Computed values

| crystal | theory | separation work [J m-2] | shortest film–substrate distance [Å] | interface dipole potential [eV] |
|---|---|---|---|---|
| trigonal SrMg2Sb2 (10-11) on top of orthorhombic Te2SO7 (010) | r²SCAN+rVV10 | 0.288 | 2.05 | -0.812 |